Simulation summary

When Ga36Se35S in P3m1 is calculated with HSE06+D3, the net spin moment is 0.00 μ_B/atom.

When neutral V_C in Zr5Al3C in P6_3/mcm, No. 193 (C-rich) is calculated with r2SCAN, the defect formation enthalpy ΔHf is 1.28 eV.

When MoSi2C3 in P3m1, No. 156 is calculated with PBEsol, the mean atomic volume is 11.1 Å3/atom.

We ran r2SCAN on Y10CoAl3 in P6_3/mmc, No. 194 and found that its electric field gradient (EFG) Vzz at cobalt nuclei is 6.80 ×10²¹ V/m², its Co quadrupolar asymmetry parameter ηQ is 0.00, its size of the Co NMR quadrupolar coupling CQ is 69.0 MHz, its maximum cobalt nuclear quadrupole resonance (NQR) frequency is 14.8 MHz, its electric field gradient (EFG) Vzz at aluminum nuclei is -1.37 ×10²¹ V/m² and its Al quadrupolar asymmetry parameter ηQ is 0.90.

When orthorhombic YFeO3 in Pnma is calculated with r²SCAN+U, the compression modulus is 194 GPa.

When RhPdNiAl in F-43m, No. 216 is calculated with TM, the net spin moment is 0.24 μ_B/atom.

We ran r²SCAN+U on Y4U2O11 in C2, No. 5 and found that its mean atomic volume is 13.6 Å3/atom.

We ran r²SCAN+rVV10 on Pt2Si (101) on top of Ge (111) and found that its shortest nearest-neighbor distance across the interface is 2.42 Å.

When CaMg14NiO16 in Pmmm, No. 47 (at 600 K) is calculated with r²SCAN+U, the phonon frequency at which cumulative κ_lat reaches 50% of the total is 87 cm⁻¹ and the phonon frequency at which cumulative κ_lat reaches 90% of the total is 268 cm⁻¹.

When Ca2NF in R3m is calculated with HSE06, the computed smallest direct band-gap energy Eg,dir is 2.88 eV and the computed band gap with SOC is 2.85 eV.

We ran r²SCAN+U on BiMnO4 in Cmcm, No. 63 and found that its heat of formation is -1.36 eV per atom.

We ran r²SCAN+rVV10 on the Pt (111)/ML ZrS2 contact and found that its Wad (unrelaxed) is 1.31 J/m^2, its interface distance d is 2.17 Å, its work function Φ of the contact is 5.84 eV and its vacuum-level shift ΔE_vac upon sheet adsorption is -0.311 eV.

When MoRu6Ga5 in Immm is calculated with r2SCAN, the average Bader volume of Mo is 12.6 Å3, the average Bader volume of Ru is 16.1 Å3 and the average Bader volume of Ga is 11.0 Å3.

We ran HSE12s on LaRu2Si2N in I4/mmm, No. 139 and found that its compression modulus is 194 GPa.

When rhombohedral perovskite CsGeI3 is calculated with r²SCAN+rVV10, the electric field gradient (EFG) Vzz at cesium nuclei is 0.86 ×10²¹ V/m², the Cs quadrupolar asymmetry parameter ηQ is 0.00, the size of the Cs NMR quadrupolar coupling CQ is 0.071 MHz, the maximum cesium nuclear quadrupole resonance (NQR) frequency is 0.015 MHz, the electric field gradient (EFG) Vzz at germanium nuclei is -1.47 ×10²¹ V/m² and the Ge quadrupolar asymmetry parameter ηQ is 0.00.

When NpHf2Se6 in C2/m, No. 12 is calculated with r²SCAN+rVV10, the m*_DOS,h is 2.2 m₀, the effective valence band density of states (300 K) is 8.2e+19 per cm³ and the VB1–VB2 splitting in the spin channel of the VBM is 0.09 eV.

We ran r2SCAN on Sc2PtAl3 in R-3m, No. 166 and found that its elastic constant C11 is 216 GPa, its elastic constant C12 is 62.9 GPa, its elastic constant C13 is 71.6 GPa, its elastic constant C33 is 250 GPa, its elastic constant C44 is 78.3 GPa and its elastic constant C14 is 2.9 GPa.

We ran r2SCAN on LiBaSb in P6_3/mmc, No. 194 and found that its net spin moment is 0.00 μ_B/atom.

When Cs on Sm's site in CsSmSiS4 in P212121 is calculated with r²SCAN+rVV10 with HSE06 band edges, the number of unpaired non-4f electrons (q = -1) is 1 and the number of unpaired non-4f electrons (q = -2) is 0.00.

We ran PBEsol+DMFT on CoAg2Al2 in Fmmm, No. 69 and found that its largest screened d-shell local moment in the paramagnetic phase is 1.642 Bohr magnetons and its maximum instantaneous local moment of a d shell is 1.846 Bohr magnetons.

We ran r2SCAN on the (100) surface of GaMo4Se8 in F-43m (ending in 4 Se over 2 Mo) and found that its shift of the outer Se atoms toward the vacuum, relative to the slab midplane is 0.02 Å.

When Sr3Hg9TeS11 in C2, No. 5 is calculated with r²SCAN+rVV10, the D_calc is 6.94 g/cm3, the E_hull (compound itself excluded from the hull) is 19 meV per atom and the crystal binding energy relative to isolated atoms is 2.82 eV per atom.

When Zn3GeSb4 in I-42m, No. 121 is calculated with SCAN+rVV10, the electronic DOS in a window of about ±0.4 eV centered on the Fermi energy is 0.446 states/eV per atom.

We ran r²SCAN+U+rVV10 on CsCuMn2Cl8 in P-3, No. 147 and found that its Cu local moment is -0.72 Bohr magnetons and its Mn local moment is 4.16 Bohr magnetons.